First-principles data

## MnB4 (space group Pnnm)
r2SCAN results
thermal pressure at 300 K (a): 4.4 MPa/K
thermal pressure at 300 K (b): 3.8 MPa/K
thermal pressure at 300 K (c): 3.6 MPa/K